crystal & space group & case & functional & remark & substitutional energy [eV] \\
\hline
SrZn5 & P6/mmm & substitutional Cu on the Zn site (6-fold site), 1 of 30 replaced & r2SCAN+SOC & doubtful: it includes the strain energy of another functional's geometry & 0.18 \\
VW5N6 & P-6m2 & substitutional C on the N site (site 1 of 3), 1 of 24 replaced & r2SCAN & - & -0.54 \\